Computed values

Fd-3m CoAl2O4(100) on Fd-3m Ge(100)
functional: r2SCAN+rVV10
W_sep: 1.65 J m-2
shortest interatomic distance across the interface: 1.85 Å
interface dipole (ID): 1.31 eV

TaNbFe (space group Ima2, #46)
functional: r2SCAN + SOC
m_orb(Fe) for M ∥ b: 0.043 μ_B
Fe orbital moment for magnetization along the c axis: 0.042 μ_B

V2AlC MAX phase (space group P6_3/mmc, #194), v_Al^× center, Al-rich chemical potentials
functional: r²SCAN
formation energy before relaxation: 3.11 eV
change in net magnetic moment: 0.0 μ_B

CuAu-ordered CuInS2 (space group P-4m2)
functional: PET-OMAD-S (machine-learned potential)
lowest optical phonon frequency at Γ (imaginary shown as negative): 59.94 1/cm
isotropic average of the lattice thermal conductivity tensor at 300 K: 8.631 W m-1 K-1
lattice thermal conductivity perpendicular to the c axis at 300 K: 9.589 W m-1 K-1
c-axis lattice thermal conductivity at 300 K: 6.714 W m-1 K-1
isotropic average of the lattice thermal conductivity tensor at 300 K in the absence of isotopic disorder: 8.681 W m-1 K-1
experiment: CuInS2 (chalcopyrite, I-42d): thermal conductivity 0.037 W/(cm K)

TbAgSe2 (space group I4_1md, #109)
functional: r2SCAN + SOC
remark: The undoped crystal's own electrons and holes change the coefficient by 10 μV/K or more up to 10¹⁸ per cm³ at 900 K, and the second set's often at heavier doping and lower temperature too. Those values hang on the gap, and on giving electrons and holes the same relaxation time. r2SCAN usually makes a gap too narrow. In the DFT code and without spin-orbit coupling, HSE06 gives these bands a gap of 1.43 eV
ni at 600 K: 3e+15 cm⁻³
ni at 900 K: 1.5e+17 cm⁻³

BaPd4Al8 (space group I4/mmm, #139)
functional: r²SCAN
magnitude of the Pd quadrupole coupling constant: 80.7 MHz
highest Pd NQR frequency: 24.1 MHz

CoNi7 (space group Fm-3m)
functional: r2SCAN+rVV10
electronic DOS in a window of about ±0.4 eV centered on the Fermi energy: 1.033 states/eV per atom
spin polarization around the Fermi energy: -73.50 %
max. atomic spin moment ms: 1.951 μ_B

Ag2SiS3 (space group P2_1/c, #14), free holes
functional: r2SCAN + SOC
S at carrier concentration 1e+18 cm⁻³ and T = 600 K: 717 μV K⁻¹
S at carrier concentration 1e+19 cm⁻³ and T = 600 K: 519 μV K⁻¹
S at carrier concentration 1e+20 cm⁻³ and T = 600 K: 322 μV K⁻¹
S at carrier concentration 1e+21 cm⁻³ and T = 600 K: 137 μV K⁻¹